Computed values

1. monoclinic Hg3Bi2S2Cl8 in C2/m, holes in the valence band: r2SCAN + SOC Seebeck coefficient at 900 K (doping 1e+18 per cm³) 766 μV/K, Seebeck coefficient at 900 K (doping 1e+19 per cm³) 568 μV/K, Seebeck coefficient at 900 K (doping 1e+20 per cm³) 370 μV/K, Seebeck coefficient at 900 K (doping 1e+21 per cm³) 173 μV/K